- BaCu5In2 [Immm, #71]: r²SCAN colour CIELAB (L*) 87, colour CIELAB (a*) 1, colour CIELAB (b*) 13, colour CIELAB (C*) 13
- Mg8Pd2Au [C2/m, #12]: r²SCAN colour CIELAB (L*) 90, colour CIELAB (a*) -1, colour CIELAB (b*) 4, colour CIELAB (C*) 4
- Nb4W3Mo4 [C2/m, #12]: r²SCAN colour CIELAB (L*) 81, colour CIELAB (a*) 2, colour CIELAB (b*) -1, colour CIELAB (C*) 3
- Hf2CuC [Cmcm, #63]: r²SCAN colour CIELAB (L*) 74, colour CIELAB (a*) 0.00, colour CIELAB (b*) 7, colour CIELAB (C*) 7
- Ba2Au4Sn3Bi [P-4m2]: r²SCAN colour CIELAB (L*) 77, colour CIELAB (a*) 2, colour CIELAB (b*) 1, colour CIELAB (C*) 2
- Sr2Au4Zn3Sn [P-4m2, #115]: r²SCAN colour CIELAB (L*) 88, colour CIELAB (a*) -1, colour CIELAB (b*) -1, colour CIELAB (C*) 1
- Sr2Zn4InAl3 [P-4m2, #115]: r²SCAN colour CIELAB (L*) 80, colour CIELAB (a*) -2, colour CIELAB (b*) 3, colour CIELAB (C*) 4
- NbNi7As2 [I4/mmm]: r²SCAN colour CIELAB (L*) 82, colour CIELAB (a*) 0.00, colour CIELAB (b*) 4, colour CIELAB (C*) 4
- Zr4InSiC2 [P-6m2, #187]: r²SCAN colour CIELAB (L*) 76, colour CIELAB (a*) 1, colour CIELAB (b*) 5, colour CIELAB (C*) 5
- CuNb3Se6 [P6_3/mcm, #193]: r²SCAN colour CIELAB (L*) 71, colour CIELAB (a*) -6, colour CIELAB (b*) 1, colour CIELAB (C*) 6
- V2CrNi9 [P4/mmm, #123]: r²SCAN colour CIELAB (L*) 86, colour CIELAB (a*) 0.00, colour CIELAB (b*) -1, colour CIELAB (C*) 1
- YCoSi [P4/nmm, #129]: r²SCAN colour CIELAB (L*) 74, colour CIELAB (a*) -2, colour CIELAB (b*) 8, colour CIELAB (C*) 9